[r2SCAN] Tl₃CuCd₂F₉ (thallium copper cadmium fluoride) [C2/m]: valence-band effective DOS at 300 K = 1.3e+20 per cm³, separation of the two highest valence bands in the VBM spin channel = 0.92 eV, E_VBM − E_VBM(opposite spin) = 0.71 eV
[r2SCAN+U] MgAm₂VO₆ (magnesium americium vanadium oxide) [C2/m]: valence-band effective DOS at 300 K = 3e+20 per cm³, separation of the two highest valence bands in the VBM spin channel = 0.02 eV, E_VBM − E_VBM(opposite spin) = 2.01 eV
[r2SCAN+U] LiWF6 [P-1]: valence-band effective DOS at 300 K = 5.6e+20 per cm³
[r2SCAN+U+rVV10] BaCu₂MnCl₈ (barium copper manganese chloride) [C2/m]: valence-band effective DOS at 300 K = 9.5e+19 per cm³, separation of the two highest valence bands in the VBM spin channel = 0.10 eV, E_VBM − E_VBM(opposite spin) = 0.41 eV
[r2SCAN+rVV10] Li₂SrNpCl₈ (lithium strontium neptunium chloride) [P2/m]: valence-band effective DOS at 300 K = 4.6e+20 per cm³, separation of the two highest valence bands in the VBM spin channel = 0.00 eV, E_VBM − E_VBM(opposite spin) = 0.58 eV
[r2SCAN] copper(II) niobate (CuNb₂O₆) [C2]: valence-band effective DOS at 300 K = 3.5e+20 per cm³, separation of the two highest valence bands in the VBM spin channel = 0.06 eV, E_VBM − E_VBM(opposite spin) = 0.52 eV
[r2SCAN+U] CaBiCrO₅ (calcium bismuth chromium oxide) [P2₁/c]: valence-band effective DOS at 300 K = 3.4e+20 per cm³, separation of the two highest valence bands in the VBM spin channel = 0.00 eV, E_VBM − E_VBM(opposite spin) = 1.80 eV
[r2SCAN] Bi₁₆O₂₅ (bismuth oxide) [I-42m]: valence-band effective DOS at 300 K = 1e+20 per cm³, separation of the two highest valence bands in the VBM spin channel = 0.17 eV, E_VBM − E_VBM(opposite spin) = 0.12 eV